DFT results

| Formula | Symmetry | Functional | Result |
|---|---|---|---|
| C11H21AlO6 | #2 | r2SCAN+rVV10 | principal component of the electric field gradient at the aluminum site -5.78 ×10²¹ V/m²; (Vxx − Vyy)/Vzz at the Al site 0.81; magnitude of CQ(Al) 20.5 MHz; highest ν_NQR(Al) 5.59 MHz |
| Zr3Ti2TaN6 | #12 | DFT (r2SCAN) | principal component of the electric field gradient at the titanium site -0.22 ×10²¹ V/m²; (Vxx − Vyy)/Vzz at the Ti site 0.31; magnitude of CQ(Ti) 1.32 MHz; highest ν_NQR(Ti) 0.281 MHz; principal component of the electric field gradient at the tantalum site 1.58 ×10²¹ V/m²; (Vxx − Vyy)/Vzz at the Ta site 0.45 |
| NiPdB | #11 | DFT (r2SCAN) | principal component of the electric field gradient at the nickel site -2.38 ×10²¹ V/m²; (Vxx − Vyy)/Vzz at the Ni site 0.47; magnitude of CQ(Ni) 9.34 MHz; highest ν_NQR(Ni) 4.84 MHz; principal component of the electric field gradient at the palladium site -3.99 ×10²¹ V/m²; (Vxx − Vyy)/Vzz at the Pd site 0.52 |
| Ta4GaC2S | P-6m2 | DFT (r2SCAN) | principal component of the electric field gradient at the gallium site -13.5 ×10²¹ V/m²; (Vxx − Vyy)/Vzz at the Ga site 0.00; magnitude of CQ(Ga) 55.8 MHz; highest ν_NQR(Ga) 27.9 MHz; principal component of the electric field gradient at the carbon site 0.29 ×10²¹ V/m²; (Vxx − Vyy)/Vzz at the C site 0.00 |
| Sr2CaGeN | #123 | r2SCAN+rVV10 | principal component of the electric field gradient at the nitrogen site -0.85 ×10²¹ V/m²; (Vxx − Vyy)/Vzz at the N site 0.00; magnitude of CQ(N) 0.418 MHz; highest ν_NQR(N) 0.313 MHz |
| CaAg2Al2 | #139 | DFT (r2SCAN) | principal component of the electric field gradient at the calcium site 1.41 ×10²¹ V/m²; (Vxx − Vyy)/Vzz at the Ca site 0.00; magnitude of CQ(Ca) 1.39 MHz; highest ν_NQR(Ca) 0.298 MHz; principal component of the electric field gradient at the silver site -1.89 ×10²¹ V/m²; (Vxx − Vyy)/Vzz at the Ag site 0.00 |
| CaAu2Ga5 | Immm | DFT (r2SCAN) | principal component of the electric field gradient at the calcium site 2.76 ×10²¹ V/m²; (Vxx − Vyy)/Vzz at the Ca site 0.02; magnitude of CQ(Ca) 2.72 MHz; highest ν_NQR(Ca) 0.583 MHz |
| Na2AcTcN4 | #31 | DFT (r2SCAN) | principal component of the electric field gradient at the technetium site 4.92 ×10²¹ V/m²; (Vxx − Vyy)/Vzz at the Tc site 0.66; magnitude of CQ(Tc) 15.3 MHz; highest ν_NQR(Tc) 2.46 MHz |
| C5H5CuN4 | #29 | r2SCAN+rVV10 | principal component of the electric field gradient at the copper site -3.83 ×10²¹ V/m²; (Vxx − Vyy)/Vzz at the Cu site 0.26; magnitude of CQ(Cu) 20.4 MHz; highest ν_NQR(Cu) 10.3 MHz |
| ScAuAl2 | Cmcm | DFT (r2SCAN) | principal component of the electric field gradient at the scandium site -2.44 ×10²¹ V/m²; (Vxx − Vyy)/Vzz at the Sc site 0.63; magnitude of CQ(Sc) 13.0 MHz; highest ν_NQR(Sc) 2.67 MHz |
| Ag2Au4Al | Cmmm | DFT (r2SCAN) | principal component of the electric field gradient at the silver site 1.53 ×10²¹ V/m²; (Vxx − Vyy)/Vzz at the Ag site 0.74; principal component of the electric field gradient at the aluminum site -0.50 ×10²¹ V/m²; (Vxx − Vyy)/Vzz at the Al site 0.25; magnitude of CQ(Al) 1.77 MHz; highest ν_NQR(Al) 0.524 MHz |
| Y10OsAl3 | #194 | DFT (r2SCAN) | principal component of the electric field gradient at the aluminum site -1.46 ×10²¹ V/m²; (Vxx − Vyy)/Vzz at the Al site 0.79; magnitude of CQ(Al) 5.17 MHz; highest ν_NQR(Al) 1.42 MHz |
| TlLaO | P4/nmm | DFT (r2SCAN) | principal component of the electric field gradient at the thallium site -25.2 ×10²¹ V/m²; (Vxx − Vyy)/Vzz at the Tl site 0.00; principal component of the electric field gradient at the lanthanum site 2.11 ×10²¹ V/m²; (Vxx − Vyy)/Vzz at the La site 0.00; magnitude of CQ(La) 10.5 MHz; highest ν_NQR(La) 2.25 MHz |
| ScRh2IrB | #123 | DFT (r2SCAN) | principal component of the electric field gradient at the scandium site 0.85 ×10²¹ V/m²; (Vxx − Vyy)/Vzz at the Sc site 0.00; magnitude of CQ(Sc) 4.51 MHz; highest ν_NQR(Sc) 0.966 MHz; (Vxx − Vyy)/Vzz at the Rh site 0.13 |
| Cu2FeSbO6 | #1 | r2SCAN+U | principal component of the electric field gradient at the iron site -2.48 ×10²¹ V/m²; (Vxx − Vyy)/Vzz at the Fe site 0.67; principal component of the electric field gradient at the antimony site -2.97 ×10²¹ V/m²; (Vxx − Vyy)/Vzz at the Sb site 0.52; magnitude of CQ(Sb) 39.0 MHz; highest ν_NQR(Sb) 11.2 MHz |
| K3LiCr2O8 | #164 | DFT (r2SCAN) | principal component of the electric field gradient at the lithium site -0.048 ×10²¹ V/m²; (Vxx − Vyy)/Vzz at the Li site 0.00; magnitude of CQ(Li) 0.046 MHz; highest ν_NQR(Li) 0.023 MHz; principal component of the electric field gradient at the chromium site -1.64 ×10²¹ V/m²; (Vxx − Vyy)/Vzz at the Cr site 0.00 |
| KCmO2 | R-3m | DFT (r2SCAN) | principal component of the electric field gradient at the potassium site -2.97 ×10²¹ V/m²; (Vxx − Vyy)/Vzz at the K site 0.00; magnitude of CQ(K) 4.34 MHz; highest ν_NQR(K) 2.17 MHz; principal component of the electric field gradient at the oxygen site 0.192 ×10²¹ V/m²; (Vxx − Vyy)/Vzz at the O site 0.07 |
| TlCr(SeO4)2 | #147 | DFT (r2SCAN) | principal component of the electric field gradient at the selenium site -6.67 ×10²¹ V/m²; (Vxx − Vyy)/Vzz at the Se site 0.00 |
| HfTaCo | #46 | DFT (r2SCAN) | principal component of the electric field gradient at the hafnium site 18.9 ×10²¹ V/m²; (Vxx − Vyy)/Vzz at the Hf site 0.31; magnitude of CQ(Hf) 1540 MHz; highest ν_NQR(Hf) 327 MHz; principal component of the electric field gradient at the tantalum site -17.4 ×10²¹ V/m²; (Vxx − Vyy)/Vzz at the Ta site 0.97 |
| MnRh6Zn | #123 | DFT (r2SCAN) | principal component of the electric field gradient at the manganese site -0.04 ×10²¹ V/m²; principal component of the electric field gradient at the zinc site 0.28 ×10²¹ V/m²; (Vxx − Vyy)/Vzz at the Zn site 0.00; magnitude of CQ(Zn) 0.836 MHz; highest ν_NQR(Zn) 0.251 MHz |
| Cu3Ag2Al2 | #12 | DFT (r2SCAN) | principal component of the electric field gradient at the silver site -2.17 ×10²¹ V/m²; (Vxx − Vyy)/Vzz at the Ag site 0.11; principal component of the electric field gradient at the aluminum site 0.31 ×10²¹ V/m²; (Vxx − Vyy)/Vzz at the Al site 0.42; magnitude of CQ(Al) 1.09 MHz; highest ν_NQR(Al) 0.318 MHz |
| Rh2Pt6Zn | #12 | DFT (r2SCAN) | principal component of the electric field gradient at the zinc site -1.00 ×10²¹ V/m²; (Vxx − Vyy)/Vzz at the Zn site 0.39; magnitude of CQ(Zn) 2.96 MHz; highest ν_NQR(Zn) 0.864 MHz |
| Sr5Pd | Pmma | DFT (r2SCAN) | principal component of the electric field gradient at the palladium site 3.52 ×10²¹ V/m²; (Vxx − Vyy)/Vzz at the Pd site 0.13; magnitude of CQ(Pd) 56.2 MHz; highest ν_NQR(Pd) 16.8 MHz |
| MgHfZr2 | R3m | DFT (r2SCAN) | principal component of the electric field gradient at the magnesium site -1.93 ×10²¹ V/m²; (Vxx − Vyy)/Vzz at the Mg site 0.00; magnitude of CQ(Mg) 9.31 MHz; highest ν_NQR(Mg) 2.79 MHz; principal component of the electric field gradient at the hafnium site 10.4 ×10²¹ V/m²; (Vxx − Vyy)/Vzz at the Hf site 0.00 |